{"compound": "NH4BePO4", "space_group": "Pna21", "system": "electrons", "method": "HSE06 + spin-orbit coupling", "Seebeck coefficient at 600 K (doping 1e+18 per cm³) [μV/K]": -503, "Seebeck coefficient at 600 K (doping 1e+19 per cm³) [μV/K]": -307, "Seebeck coefficient at 600 K (doping 1e+20 per cm³) [μV/K]": -130}